Task: estimate the r²SCAN result for Pd₆Sn₂Se [P6̄2m, hexagonal].
Answer: ρλ along the worst axis 20.3 ×10⁻¹⁶ Ω m²

Task: estimate the r²SCAN result for Sr₆ZnIn₅ [Cmmm, orthorhombic].
Answer: ρλ along the worst axis 25.1 ×10⁻¹⁶ Ω m²

Q: What does r2SCAN+rVV10 give for CaVSb3 [Pbcm]?
A: The ρλ along the worst axis is 509 ×10⁻¹⁶ Ω m².

Q: What does r²SCAN give for TaMn2Al5 [I4/mmm]?
A: The ρλ along the worst axis is 18.6 ×10⁻¹⁶ Ω m² and the transport spin polarization Pt is -2 %.

Q: What does r²SCAN give for YPdZn [P-62m]?
A: The ρλ along the worst axis is 21.3 ×10⁻¹⁶ Ω m².

Task: estimate the r2SCAN+rVV10 result for RuBi₄ [P4/nbm, tetragonal].
Answer: ρλ along the worst axis 26.7 ×10⁻¹⁶ Ω m²

Q: What does r²SCAN give for Cu₄Au₁₁Zn₉ [Cmmm, orthorhombic]?
A: The ρλ along the worst axis is 13.1 ×10⁻¹⁶ Ω m².

Task: estimate the r²SCAN result for Ag3TeS3 [P21/m].
Answer: ρλ along the worst axis 402 ×10⁻¹⁶ Ω m²

Task: estimate the r²SCAN result for Ba₂Cu₁₅Zn₂ [R3̄m, rhombohedral].
Answer: ρλ along the worst axis 21.5 ×10⁻¹⁶ Ω m²

Q: What does r²SCAN give for V₃Cr₂B₆ [Cmmm, orthorhombic]?
A: The ρλ along the worst axis is 14.4 ×10⁻¹⁶ Ω m².

Task: estimate the r²SCAN result for Fe3Ni4Zn [Pmmm].
Answer: ρλ along the worst axis 15.0 ×10⁻¹⁶ Ω m² and transport spin polarization Pt 61 %

Task: estimate the r²SCAN result for Nd₂AuP₂O [C2/m, monoclinic].
Answer: ρλ along the worst axis 308 ×10⁻¹⁶ Ω m²